Computed values

Q: What does r²SCAN give for BaCuSi2ThZn in P21/m, No. 11?
A: The average vacancy-set energy is 1.77 eV.

Task: estimate the r²SCAN result for Ag8Pt in I4/mmm, No. 139.
Answer: average vacancy-set energy 0.93 eV

Task: estimate the r²SCAN result for Ti2PdAl3 in P63/mmc.
Answer: average vacancy-set energy 2.00 eV

Q: What does r²SCAN give for Al4Cu15Sn in P4/mmm, No. 123?
A: The average vacancy-set energy is 0.20 eV.

Q: What does r²SCAN give for LaMg2Ni9 in R-3m, No. 166?
A: The average vacancy-set energy is 0.95 eV.

Q: What does r²SCAN give for YAl2 in Fd-3m?
A: The average vacancy-set energy is 1.80 eV.

Task: estimate the r²SCAN result for AlLaLi in Imma, No. 74.
Answer: average vacancy-set energy 1.36 eV

Q: What does r²SCAN give for BaPtSi3 in I4mm, No. 107?
A: The average vacancy-set energy is 1.32 eV.